Computed values

LDA predicts that Mg4GeSe5 (space group I4/m) has a volume of 20.1 Å³ per atom.
r2SCAN gives RbK2YI6 (space group #148) a volume of 50.0 Å³ per atom.